1. NiAu2ScO6 in C2/c: r2SCAN+U convex hull distance ΔE_hull 161 meV atom⁻¹, total density of states (TDOS) at EF 0.29 per eV per atom, bare Sommerfeld coefficient 6.7 mJ/(mol K²), density 7.93 g/cc, E_form (SOC) -1.226 eV per atom
2. orthorhombic CsPbBr3 in Pnma: r2SCAN+rVV10 vibrational entropy S_vib at T = 50 K 82.0 J/(mol K), vibrational entropy S_vib at T = 100 K 154.0 J/(mol K), vibrational entropy S_vib at T = 200 K 236.0 J/(mol K), vibrational entropy S_vib at T = 298 K 285.0 J/(mol K), vibrational entropy S_vib at T = 600 K 371.5 J/(mol K), vibrational entropy S_vib at T = 1000 K 435.0 J/(mol K)
3. TaWFe4 in F-43m: DFT (r2SCAN) convex hull distance ΔE_hull 69 meV atom⁻¹, cohesive energy (E_coh) 5.75 eV per atom, total density of states (TDOS) at EF 0.50 per eV per atom, bare Sommerfeld coefficient 7.02 mJ/(mol K²), density 12.38 g/cc, E_form (SOC) 0.019 eV per atom
4. Pd2Pt5B2 in P-1: DFT (r2SCAN) convex hull distance ΔE_hull 25 meV atom⁻¹, cohesive energy (E_coh) 5.65 eV per atom, total density of states (TDOS) at EF 0.54 per eV per atom, bare Sommerfeld coefficient 11.43 mJ/(mol K²), density 15.77 g/cc, E_form (SOC) -0.181 eV per atom
5. Sr3ZnRhO6 in R-3c: DFT (r2SCAN) convex hull distance ΔE_hull 0.0 meV atom⁻¹, cohesive energy (E_coh) 4.94 eV per atom, total density of states (TDOS) at EF 0.42 per eV per atom, bare Sommerfeld coefficient 10.9 mJ/(mol K²), density 5.93 g/cc
6. 211 MAX phase Ta2AlC: PBEsol+DMFT at 600 K with a fixed double counting magnetic-ion character at the poorer band edge in DMFT, set to 0 if gapless or if a wide band determines the gap 0.00 %, electronic heat capacity coefficient by DMFT 3.32 mJ/(mol K²); vs observed: Sommerfeld coefficient = 7.08 mJ/(mol K²) (211 MAX phase, low-temperature heat capacity)
7. YRhH6 in R-3m: DFT (PBEsol) lowest zone-center optical phonon frequency (negative if imaginary) 76.50 1/cm, linear CTE α_avg (300 K) 14.84 ppm/K, α⊥c(300 K) 27.39 ppm/K, linear expansion coefficient α∥c at 300 K -10.27 ppm/K, average Grüneisen parameter at 300 K 1.509, Cp(300 K) 95.20 J/(mol K)
8. Cs3Cu2HgCl9 in P-3m1: r2SCAN+rVV10 convex hull distance ΔE_hull 31 meV atom⁻¹, cohesive energy (E_coh) 3.01 eV per atom, total density of states (TDOS) at EF 0.13 per eV per atom, bare Sommerfeld coefficient 4.5 mJ/(mol K²), density 4.58 g/cc, E_form (SOC) -1.464 eV per atom
9. Pd4Ni in C2/m: PBEsol+DMFT Sommerfeld coefficient 39.490 mJ/(mol K²)
10. ScCu5 in F-43m: DFT (r2SCAN) convex hull distance ΔE_hull 0.0 meV atom⁻¹, cohesive energy (E_coh) 4.08 eV per atom, total density of states (TDOS) at EF 0.58 per eV per atom, bare Sommerfeld coefficient 8.28 mJ/(mol K²), density 7.61 g/cc
11. La3Mg7Rh4 in C2/m: DFT (r2SCAN) convex hull distance ΔE_hull 30 meV atom⁻¹, cohesive energy (E_coh) 3.73 eV per atom, total density of states (TDOS) at EF 0.46 per eV per atom, bare Sommerfeld coefficient 15.3 mJ/(mol K²), density 5.46 g/cc
12. CuCoMnSe3 in P21/m: r2SCAN+rVV10 convex hull distance ΔE_hull 133 meV atom⁻¹, cohesive energy (E_coh) 3.84 eV per atom, total density of states (TDOS) at EF 0.32 per eV per atom, bare Sommerfeld coefficient 4.50 mJ/(mol K²), density 5.76 g/cc
13. LiLa2TaO6 in P21/c: DFT (r2SCAN) vibrational entropy S_vib at T = 50 K 20 J/(mol K), vibrational entropy S_vib at T = 100 K 64 J/(mol K), vibrational entropy S_vib at T = 200 K 154 J/(mol K), vibrational entropy S_vib at T = 298 K 227 J/(mol K), vibrational entropy S_vib at T = 600 K 382 J/(mol K), vibrational entropy S_vib at T = 1000 K 505 J/(mol K)
14. La4P2SeCl in P2/m: r2SCAN+rVV10 convex hull distance ΔE_hull 0.0 meV atom⁻¹, cohesive energy (E_coh) 5.58 eV per atom, total density of states (TDOS) at EF 0.42 per eV per atom, bare Sommerfeld coefficient 7.84 mJ/(mol K²), density 5.55 g/cc
15. LaMgZn4 in P6/mmm: DFT (r2SCAN) convex hull distance ΔE_hull 0.0 meV atom⁻¹, cohesive energy (E_coh) 2.25 eV per atom, total density of states (TDOS) at EF 0.57 per eV per atom, bare Sommerfeld coefficient 8.10 mJ/(mol K²), density 5.93 g/cc
16. NbRhSi in Pnma: DFT (r2SCAN) convex hull distance ΔE_hull 0.0 meV atom⁻¹, cohesive energy (E_coh) 6.45 eV per atom, total density of states (TDOS) at EF 0.19 per eV per atom, bare Sommerfeld coefficient 1.35 mJ/(mol K²), density 8.47 g/cc
17. PdPtSi in F-43m: DFT (PBEsol) lowest zone-center optical phonon frequency (negative if imaginary) 181.3 1/cm, linear CTE α_avg (300 K) 8.373 ppm/K, average Grüneisen parameter at 300 K 2.070, Cp(300 K) 70.26 J/(mol K), entropy (298.15 K) 93.60 J/(mol K)
18. Rh2Sb in Fm-3m: DFT (r2SCAN) convex hull distance ΔE_hull 1 meV atom⁻¹, cohesive energy (E_coh) 4.85 eV per atom, total density of states (TDOS) at EF 0.40 per eV per atom, bare Sommerfeld coefficient 2.82 mJ/(mol K²), density 10.1 g/cc, E_form (SOC) -0.366 eV per atom
19. Zr2Ga2Al in C2/m: DFT (r2SCAN) convex hull distance ΔE_hull 19 meV atom⁻¹, cohesive energy (E_coh) 4.79 eV per atom, total density of states (TDOS) at EF 0.41 per eV per atom, bare Sommerfeld coefficient 4.85 mJ/(mol K²), density 6.33 g/cc
20. CrPd5Au2 in I4/mmm: DFT (r2SCAN) convex hull distance ΔE_hull 11 meV atom⁻¹, cohesive energy (E_coh) 3.98 eV per atom, total density of states (TDOS) at EF 0.86 per eV per atom, bare Sommerfeld coefficient 16.24 mJ/(mol K²), density 13.08 g/cc, E_form (SOC) -0.133 eV per atom
21. Mg6Pt5Au in Cmmm: DFT (r2SCAN) convex hull distance ΔE_hull 10 meV atom⁻¹, cohesive energy (E_coh) 4.36 eV per atom, total density of states (TDOS) at EF 0.22 per eV per atom, bare Sommerfeld coefficient 6.2 mJ/(mol K²), density 11.59 g/cc, E_form (SOC) -0.824 eV per atom
22. NpCuPO in P4/nmm: DFT (r2SCAN) convex hull distance ΔE_hull 0.0 meV atom⁻¹, cohesive energy (E_coh) 5.52 eV per atom, total density of states (TDOS) at EF 0.07 per eV per atom, bare Sommerfeld coefficient 0.64 mJ/(mol K²), density 9.73 g/cc, E_form (SOC) -1.889 eV per atom
23. MnSnGeO6 in P4_2nm: r2SCAN+U heat capacity Cv at 50 K 11.7 J/(mol K), heat capacity Cv at 100 K 49.5 J/(mol K), heat capacity Cv at 200 K 117.0 J/(mol K), heat capacity Cv at 298 K 158.4 J/(mol K), heat capacity Cv at 600 K 203.4 J/(mol K), heat capacity Cv at 1000 K 216.0 J/(mol K)
24. MgPdAl in Imma: DFT (r2SCAN) convex hull distance ΔE_hull 19 meV atom⁻¹, cohesive energy (E_coh) 3.78 eV per atom, total density of states (TDOS) at EF 0.28 per eV per atom, bare Sommerfeld coefficient 1.95 mJ/(mol K²), density 5.28 g/cc